Computed values

| Crystal | Symmetry | Functional | States at the Fermi level [per eV per atom] |
|---|---|---|---|
| WTa$_{6}$ | No. 12 | r²SCAN | 1.04 |
| MnCr | No. 221 | r²SCAN | 0.66 |
| Hf2MoGa | P4/mmm | r²SCAN | 0.44 |
| Al$_{2}$Ir$_{3}$Ti | No. 123 | r²SCAN | 0.31 |
| ZnNi$_{2}$Hf | No. 194 | r²SCAN | 0.56 |
| Sr2Pt3InAl4 | P-4m2 | r²SCAN | 0.52 |
| Fe$_{2}$Cs$_{3}$I$_{8}$ | No. 12 | r²SCAN+U+rVV10 | 0.20 |
| In$_{4}$Au$_{3}$Ca$_{2}$Si$_{2}$ | No. 65 | r²SCAN | 0.35 |
| Eu4Os6O19 | I23 | r²SCAN | 0.69 |
| Fe$_{10}$ZrSi$_{2}$ | No. 71 | r²SCAN | 0.53 |
| Ni$_{2}$Y$_{8}$S | No. 12 | r²SCAN | 0.73 |
| Ta4Nb5W2 | P-1 | r²SCAN | 1.09 |